Ag3Au2Zn2 (Immm, orthorhombic) by r2SCAN -> average interband ε₂ between 800 and 2500 nm 36
Ru2GaB (Cmcm, orthorhombic) by r2SCAN -> average interband ε₂ between 800 and 2500 nm 15
RuRhPt2 (Cm, monoclinic) by r2SCAN -> average interband ε₂ between 800 and 2500 nm 123
CrCo2Ni (P4/mmm, tetragonal) by r2SCAN -> average interband ε₂ between 800 and 2500 nm 39